First-principles data

Q: What does LDA give for AgSc5S8 [F-43m]?
A: The volume of the conventional unit cell (56 atoms) is 1164 Å³.

Task: estimate the SevenNet-l3i5 (machine-learned potential) result for Sc2Zn2AlInO8 [Cm].
Answer: volume of the conventional unit cell 345.0 Å³, number of formula units Z 2 and volume per atom 12.32 Å³

Q: What does optB88-vdW give for HgSnS2 [P-6m2]?
A: The volume of the conventional unit cell is 251.5 Å³, the number of formula units Z is 2 and the volume per atom is 31.44 Å³.

Task: estimate the PBEsol result for VH4O2Cl2 [C2/m] (remark: not the ground state).
Answer: volume of the conventional unit cell 219.3 Å³ and number of formula units Z 2

Task: estimate the HSE06 result for MnSe [I-4m2].
Answer: volume of the conventional unit cell 103.2 Å³ and number of formula units Z 2

Q: What does HSE06 give for Hf2GeN [P63/mmc]?
A: The volume of the conventional unit cell (Z = 2) is 121.4 Å³.

Q: What does r2SCAN+rVV10 give for AlCs3As2 [P21/c]?
A: The volume of the conventional unit cell (48 atoms) is 1901 Å³.

Q: What does PBEsol give for Pb2BeS3 [Immm]?
A: The volume of the conventional unit cell is 250.4 Å³, the number of atoms in the cell is 12 and the volume per atom is 20.87 Å³.

Q: What does r²SCAN give for SnPtLu [P-62m]?
A: The volume of the conventional unit cell (9 atoms) is 187.1 Å³ and the volume per atom is 20.79 Å³.

Task: estimate the MACE-MPA-0 (machine-learned potential) result for CdSO4 [Cmcm].
Answer: volume of the conventional unit cell (Z = 4) 303.8 Å³ and volume per atom 12.66 Å³

Q: What does MACE-MPA-0 (machine-learned potential) give for MnLa2CaO6 [R-3]?
A: The volume of the conventional unit cell (hexagonal axes) is 402.9 Å³ and the number of formula units Z is 3.

Task: estimate the PET-OMAD-S (machine-learned potential) result for L12 Al3Hf.
Answer: volume of the conventional unit cell 66.74 Å³ and number of atoms in the cell 4